DFT results

LaAg2Al2 (I4/mmm) by HSE06 → volume 21.6 A^3/atom
NbV5P6O24 (#1) by r2SCAN+U → energy above the ground-state hull 20 meV/atom, density 3.42 g/cm3